According to r²SCAN+U, In2VF4 [Pbam, #55] has a field gradient Vzz (In) of 6.84 ×10²¹ V/m², a field gradient's asymmetry (In) of 0.07, a quadrupole coupling size (In) of 128 MHz, a highest NQR line (In) of 21.3 MHz, a field gradient Vzz (V) of -2.14 ×10²¹ V/m² and a field gradient's asymmetry (V) of 0.92.
According to r²SCAN, SrAgInSn2 [I-4m2, #119] has a mean interband ε2 from 800 to 2500 nm of 28.
At the r²SCAN level, Ca2La5Si2 [Cmce, #64] shows an electrons per atom (filled shells, La 5d) of 2.3, a band centre from the Fermi level (filled shells, La 5d) of -1.18 eV, an electrons per atom (filled shells, La 4f) of 0.1, a band centre from the Fermi level (filled shells, La 4f) of -0.99 eV, an electrons per atom (filled shells, Si 3p) of 2.8 and a band centre from the Fermi level (filled shells, Si 3p) of -2.08 eV.
According to r²SCAN, with independent particles, PaZnGa [P63/mmc, #194] has a film's extinction coefficient k at 365 nm of 2.26 and a film's refractive index n at 365 nm of 2.44.
According to r²SCAN, AuGeP [C2] (at 300 K) has a lattice thermal conductivity (a) of 21 W/(m K), a lattice thermal conductivity (b) of 30 W/(m K) and a lattice thermal conductivity (c) of 32 W/(m K).
At the r²SCAN level, Sm2Ru3Sn5 [I-43m, #217] shows a states at the Fermi level per eV per atom of its element (Sm 5d) of 0.51, a states at the Fermi level per eV per atom of its element (Ru 4d) of 1.05, a states at the Fermi level per eV per atom of its element (Sn 5s) of 0.071 and a states at the Fermi level per eV per atom of its element (Sn 5p) of 0.59.
At the r²SCAN level, Y2AgZn3 [Fmmm, #69] shows a wavelength (dip in reflectance) of 410 nm and a reflectance (dip in reflectance) of 30 %.
At the r²SCAN level, TiTaPd6 [P4/mmm] shows a states at the Fermi level per eV per atom of its element (Ti 3d) of 2.61, a states at the Fermi level per eV per atom of its element (Ta 5d) of 1.29 and a states at the Fermi level per eV per atom of its element (Pd 4d) of 0.20.
At the PBEsol level, a neutral Mo_Zr center (site 1 of 2) in Zr2TaMoC4 [P1, #1] (32-atom cell, from the pure elements) shows a defect formation energy of 2.03 eV.
According to r²SCAN, Mg4GaAl [Amm2] has a mean Bader charge (Mg) of 1.24 e, a mean Bader charge (Ga) of -2.42 e and a mean Bader charge (Al) of -2.54 e.
At the r²SCAN level, Sr2Ni4GeP3 [P-4m2, #115] shows an interband ε2 (3 eV) of 5.0 and an interband ε2 (5 eV) of 8.8.
At the r²SCAN+rVV10 level, Bi (0001) deposited on Mg-terminated KMgF3 (001) shows a spacing of 3.34 Å.
At the r²SCAN level, Ni2FeSe4 [C2/m, #12] shows an energy of formation of -0.34 eV/atom.
At the r²SCAN level, CaSnO2S [P4mm, #99] (at 600 K) shows a median free path (heat carriers) of 19 nm, a median speed (heat carriers) of 3.1 km/s and a median lifetime (heat carriers) of 5.6 ps.
At the r²SCAN with HSE06 band edges level, crystalline Zr3V in contact with ZrO2 (remark: a learned potential made the glass; doubtful) shows a hole barrier of 4.204 eV.
According to r²SCAN+U, HgCrO4 (mercury(II) chromate) [P21/c, #14] has a net moment of 0.00 μB/atom.